Simulation summary

[r²SCAN+U] CoMnTeO6 (space group No. 102): cobalt phonon band centre = 239 cm-1, manganese phonon band centre = 326 cm-1, tellurium phonon band centre = 247 cm-1, oxygen phonon band centre = 466 cm-1
[r²SCAN+rVV10] SnC2O4 (space group No. 15): average second-order on-site IFC of Sn atoms = 134 N/m, average second-order on-site IFC of C atoms = 874 N/m, average second-order on-site IFC of O atoms = 422 N/m
[DFT-r2SCAN] monoclinic HfO2, (F_i–C_O) defect complex (remark: C_O–F_i(+1) can rearrange into a lower defect; C_O–F_i can rearrange into a lower defect; F_i can rearrange into a lower defect): E_bind ((C_O–F_i)^1+ from C_O^2+ + F_i^1-, isolated defects minus complex) = 2.31 eV
[DFT-r2SCAN] CaScZn2 (space group No. 123): σ_abs/V for a small spherical nanoparticle in water at λ = 400–700 nm = 18 μm²/μm³, σ_abs/V for a small spherical nanoparticle in water at λ = 700–1350 nm = 11 μm²/μm³
[r²SCAN+rVV10 with HSE06 band edges] SrCaGe(100)/Ba2ZnAs2(010) heterostructure: hole barrier from SrCaGe into Ba2ZnAs2 = 0.51 eV, electron barrier from Ba2ZnAs2 into SrCaGe = 0.25 eV
[DFT-r2SCAN] Ti2WNi (space group No. 123) (remark: metallic, and in good metals electrons carry most of the heat): electronic contribution to the thermal conductivity at room temperature (Wiedemann–Franz law) = 30 W/(m·K), bulk/shear modulus ratio = 3.16, longitudinal sound velocity v_L = 5.19 km/s, shear sound velocity = 2.45 km/s, v_m = 2.76 km/s, Debye temperature = 335 K, minimal lattice thermal conductivity (k_min) = 0.94 W/(m·K)
[DFT-r2SCAN] Sr13Mg2 (space group No. 2): C45 = 0.5 GPa, C46 = 2.1 GPa, C56 = -0.6 GPa
[rev-vdW-DF2] HfOBr2 (space group No. 160), pressurized to 0.5 GPa: mean atomic volume = 20.4 Å3/atom
[DFT-r2SCAN] Mg2Si2PSbAs2 (space group No. 5), (001) in-plane biaxial strain of +3%, no out-of-plane cell relaxation (remark: without LO-TO splitting): top zone-centre optical mode = 406 cm-1
[r²SCAN+U+rVV10] Li3Tl3CrBr8 (space group No. 12): energy above hull (E_hull) = 49 meV atom⁻¹, density ρ = 5.24 g/cm3, heat of formation with spin-orbit effects included = -1.189 eV per atom
[DFT-HSE06] RbCuGaF6 (space group No. 5): magnitude of the largest Cu magnetic moment within atomic spheres = 0.83 μB
[DFT-PBEsol] Ba2SrLa4O9 (space group No. 146): bulk modulus = 97 GPa
[r²SCANh] SrZr5O11 (space group No. 14): mean atomic volume = 14.6 Å3/atom
[DFT-r2SCAN] Cs2NaAsO4 (space group No. 11): root mean square displacement (RMSD) of As along the crystallographic a axis at 298 K = 0.103 Å, √⟨u_b²⟩ of As at 298 K = 0.099 Å, root mean square atomic displacement (As, ∥ c, 298 K) = 0.091 Å, root mean square displacement (RMSD) of O along the crystallographic a axis at 298 K = 0.144 Å, √⟨u_b²⟩ of O at 298 K = 0.142 Å, root mean square atomic displacement (O, ∥ c, 298 K) = 0.132 Å
[r²SCAN + spin-orbit coupling] C15H12BrNO (space group No. 4): valence-band spin splitting Δ_v = 0.00 meV, conduction band spin-splitting energy = 0.00 meV
[DFT-r2SCAN] La2MgNi (space group No. 123): Drude plasma frequency = 3.93 eV, Fermi velocity v_F (rms) = 4.70 ×10⁵ m/s, figure of merit ρ_0λ = 15.8 ×10⁻¹⁶ Ω m², lowest plasma frequency ω_p = 3.30 eV, ħω_p (max) = 4.21 eV, electrical resistivity times electron mean free path (ρ·λ) for transport along the best axis = 13.6 ×10⁻¹⁶ Ω m²
[r²SCAN shifted to the HSE06 gap] Li2MnH5 (space group No. 31): real part of the refractive index for E ∥ a at 589 nm = 2.16, RI at 589 nm (along b) = 3.07, RI at 589 nm (along c) = 2.78
[r²SCAN+rVV10] amorphous In42Sn40W18 oxide (remark: a learned potential made the glass; this method failed its lab check; its conductivities tend to be low): κ_AF at 600 K = 0.778 W/(m·K)
[DFT-r2SCAN] Y3CoAl3Ge2 (space group No. 189): formation energy = -0.77 eV per atom
[DFT-r2SCAN] SrPt3ZnB (space group P6/mmm): 5d-projected electron count per Pt site in the occupied bands = 9.1, occupied Pt 5d band centre relative to E_F = -3.87 eV, 3d-projected electron count per Zn site in the occupied bands = 10, occupied Zn 3d band centre relative to E_F = -7.39 eV, 2p-projected electron count per B site in the occupied bands = 2.6, occupied B 2p band centre relative to E_F = -5.21 eV
[rev-vdW-DF2] WAlO4 (space group No. 65), Lu_W, 25% Lu-doped: density of states N(E) averaged over approximately E_F ± 0.4 eV = 0.135 states/eV per atom
[DFT-r2SCAN] NaZn2F6 (space group No. 162): calculated band gap = 0.18 eV
[DFT-r2SCAN] Mg4Ta4FeRu3Ni4 (space group No. 215): density of states N(E) averaged over approximately E_F ± 0.4 eV = 0.629 states/eV per atom
[r²SCAN with HSE06 band edges] Mg2HfO4 (space group C2/m), F on O's site, site 4i at 0.16 0 0.32 (remark: further charges may be stable): number of unpaired electrons in the +1 charge state = 0.00, number of unpaired electrons in the 0 charge state = 1
[r²SCAN+rVV10] TaS2 (space group No. 194), layer: kind 2 of 2: monolayer electron affinity χ = 5.91 eV, monolayer thickness t (top to bottom atomic plane) = 3.12 Å, interlayer d-spacing of the bulk = 5.99 Å, minimum interatomic separation between neighbouring layers = 3.50 Å
[r²SCAN with HSE06 band edges] Sr2ZnS3 (space group No. 62), V_Zn: E(2+/0) - E_VBM = 0.62 eV, E_CBM - E(2+/0) = 2.76 eV, E(0/1−) - E_VBM = 1.16 eV, E_CBM - E(0/1−) = 2.22 eV, E(1−/2−) - E_VBM = 1.18 eV, E_CBM - E(1−/2−) = 2.20 eV
[DFT-PBEsol] Zr6FeBi2 (space group P31m), Sb substituting for Bi, 1 in 6: density of states N(E) averaged over approximately E_F ± 0.4 eV = 0.971 states/eV per atom
[DFT-HSE06] C11H22N2S4 (space group No. 4): calculated band gap = 4.08 eV
[DFT-HSE06] Mn (space group R-3m), at 5 GPa (remark: doubtful: the cells may differ in a second way, such as a distortion that only some of them made, so their differences needn't come from the stated change): min. optical phonon freq. at Γ (imag. as negative) = 18.37 cm-1
[DFT-r2SCAN] Pd12Cu3Ga (space group No. 123): mean atomic volume = 14.3 Å3/atom
[DFT-r2SCAN] ScRuSb (space group Pnma): R(450 nm) = 46 %, R(550 nm) = 48 %, R(633 nm) = 49 %, R(650 nm) = 48 %
[DFT-HSE06] Mg2MnWO6 (space group No. 146): magnetization M = 0.00 μB per atom